crystal & space group & case & functional & remark & result \\
\hline
Ga$_3$AlPAs$_3$ & Pmm2 & - & r2SCAN & - & lattice constant a 3.971 Å; lattice constant b 7.946 Å; lattice constant c 5.616 Å; density 4.609 g/cm³; mean distance to the nearest neighbour 2.412 Å; mean distance from P to its 4 nearest neighbours 2.384 Å \\
Nb$_3$TeIBr$_3$Cl$_3$ & P3m1 & - & r2SCAN+rVV10 & - & barrier to sliding 3.48 meV/Å²; barrier to sliding, at the harder gap if there are two 3.48 meV/Å² \\
NaPbSeF & P4/nmm & - & PBEsol & - & volume 21.0 Å³/atom \\
MnAgAu$_2$ & I$\bar{4}$m2 & - & r2SCAN & - & field gradient Vzz (Mn) 0.59 ×10²¹ V/m²; field gradient's asymmetry (Mn) 0.01; quadrupole coupling size (Mn) 4.74 MHz; highest NQR line (Mn) 1.42 MHz; field gradient Vzz (Ag) 1.99 ×10²¹ V/m²; field gradient's asymmetry (Ag) 0.02 \\
ordered AlAs$_{0.5}$Sb$_{0.5}$ & I$\bar{4}$2d & +2.4% equibiaxial strain in (001) & r2SCAN & - & volume 26.6 Å³/atom \\
CuSb3 & R-3m & (01-12) surface & r2SCAN+rVV10 & - & surface energy 0.54 J/m2 \\
K$_2$V$_3$MoF$_{12}$ & R$\bar{3}$m & - & r2SCAN+U & - & site moments (V) 2.03 μB; site moments (Mo) 1.76 μB \\
TaVMo & P4/nmm & - & r2SCAN & - & resistivity times mean free path along worst axis 13.8 ×10⁻¹⁶ Ω m² \\
La3BiO3 & C2/m & - & r2SCAN & - & magnetic moment 0.00 μB/atom \\
Ga$_4$GeO$_4$ & I$\bar{4}$ & - & r2SCAN & - & formation energy -1.34 eV/atom \\
NbRhS$_4$ & Pmn2$_1$ & - & r2SCAN+rVV10 & - & bulk modulus 47 GPa \\
Nb$_2$GaSi & P6$_3$/mmc & - & r2SCAN & - & density 6.686 g/cm³; mean distance to the nearest neighbour 2.553 Å; lattice constant a 3.542 Å; mean distance from the Nb site to its 6 nearest neighbours 2.614 Å \\
MgGeP2 & P-4m2 & holes & HSE06 + SOC & - & Seebeck coefficient at 300 K (doping 1e+18 per cm³) 621 μV/K; Seebeck coefficient at 300 K (doping 1e+19 per cm³) 423 μV/K; Seebeck coefficient at 300 K (doping 1e+20 per cm³) 233 μV/K; Seebeck coefficient at 300 K (doping 1e+21 per cm³) 96 μV/K \\
Ti$_3$TaCoAl$_5$ & P4mm & - & HSE06 & doubtful: it includes the strain energy of another functional's geometry & formation energy -0.41 eV/atom \\
Ti$_6$AuGa & Pm$\bar{3}$ & - & r2SCAN & - & states at the Fermi level 1.00 per eV per atom \\
KTl$_2$NpBr$_8$ & C2/m & - & r2SCAN+rVV10 & - & energy above hull 106 meV/atom; cohesive energy 3.15 eV/atom; density 4.93 g/cm³; formation energy with spin-orbit coupling -1.249 eV/atom \\
ZrTiPt6 & P63/mmc & - & r2SCAN & - & volume 15.7 Å³/atom \\
NiAl$_2$Si & Pnma & - & r2SCAN & - & states at the Fermi level per eV per atom of its element (Ni 3d) 0.21; states at the Fermi level per eV per atom of its element (Al 3p) 0.12; states at the Fermi level per eV per atom of its element (Si 3p) 0.22 \\
Mn3Fe10Au3N14 & R-3m & - & r2SCAN & - & largest atomic moment 3.33 μB; magnetisation 0.00 T; size of the spin polarisation at Fermi level 0.00 % \\
CaHgSi & Cmcm & - & r2SCAN & - & states at the Fermi level per eV per atom of its element (Ca 3d) 0.36; states at the Fermi level per eV per atom of its element (Hg 5d) 0.010; states at the Fermi level per eV per atom of its element (Si 3p) 0.24 \\
Zr$_3$TiC$_2$Sn$_2$ & P3m1 & under uniaxial strain of +1.2% in the [11$\bar{2}$0] direction & HSE06 & - & density of states within about 0.2 eV of the Fermi level 0.321 states/eV per atom; energy relative to the unstrained cell 1.769 meV/atom; uniaxial stress, positive in tension 2.840 GPa \\
Rb$_3$Bi$_2$Cl$_6$F$_3$ & P$\bar{3}$m1 & - & r2SCAN+rVV10 & - & electrons per atom (filled shells, Rb 4p) 6.0; band centre from the valence band top (filled shells, Rb 4p) -9.49 eV; electrons per atom (filled shells, Bi 6s) 1.9; band centre from the valence band top (filled shells, Bi 6s) -8.47 eV; electrons per atom (filled shells, Bi 6p) 1.3; band centre from the valence band top (filled shells, Bi 6p) -3.68 eV \\
KCuCrSe$_2$S & P2$_1$/m & - & r2SCAN & - & field gradient Vzz (S) -4.53 ×10²¹ V/m²; field gradient's asymmetry (S) 0.27; quadrupole coupling size (S) 7.60 MHz; highest NQR line (S) 3.84 MHz \\
HfTi$_2$Se$_6$ & C2/m & (001) biaxial strain, ε$_∥$ = -2.4%, ε$_⊥$ = 0 & r2SCAN & - & density of states within about 0.2 eV of the Fermi level 0.109 states/eV per atom; energy relative to the unstrained cell 13.48 meV/atom; mean in-plane stress, positive in tension -3.664 GPa \\
K$_4$IrO$_4$ & C2/m & - & HSE06 & - & electronic permittivity 3.10; refractive index 1.76; birefringence 0.264; reflectance below the gap 0.076; electronic polarisability 16.7 Å³ per formula unit \\
Rh$_2$HfIn & I4/mmm & - & r2SCAN & - & electrons per atom (filled shells, Rh 4d) 8.4; band centre from the Fermi level (filled shells, Rh 4d) -2.96 eV; electrons per atom (filled shells, Hf 5d) 2.8; band centre from the Fermi level (filled shells, Hf 5d) -3.21 eV; electrons per atom (filled shells, In 5s) 1.1; band centre from the Fermi level (filled shells, In 5s) -6.90 eV \\
SrPd$_3$Al$_5$ & Cmcm & - & r2SCAN & - & nearest neighbours (Pd–Al) 2.47 Å; nearest neighbours (Sr–Pd) 3.44 Å \\
RuCoNiAl$_3$ & P4mm & +2% equibiaxial strain in (001) & r2SCAN & - & volume 12.5 Å³/atom \\
Mg$_2$CdZnSe$_4$ & I$\bar{4}$2m & 300 K & r2SCAN+rVV10 & - & lattice thermal conductivity (a) 7.6 W/(m K); lattice thermal conductivity (b) 7.6 W/(m K); lattice thermal conductivity (c) 6.3 W/(m K) \\
Fe8Rh3Pd & Immm & double counting: fixed, bands: r2scan, kelvin: 600 & r2SCAN+DMFT at 600 K with a fixed double counting & - & magnetic ions' share of the states at the poorer edge of the gap by DMFT, taken as 0 if there is no gap or a wide band sets it 0.00 %; mean lasting moment of the Fe atoms by DMFT 2.47 μB \\
non-crystalline Te$_{0.61}$Sb$_{0.39}$ & - & - & r2SCAN+rVV10 & a learned potential made the glass; its conductivities tend to be high & Cahill-Pohl minimum thermal conductivity at 300 K 0.23 W/(m K); Cahill-Pohl minimum thermal conductivity at high temperature 0.24 W/(m K); longitudinal speed of sound 2.22 km/s; transverse speed of sound 1.18 km/s \\
Sm2ZrS5 & Pnma & - & r2SCAN & 4f levels left out & energy above hull 0.0 meV/atom; density 5.43 g/cm³ \\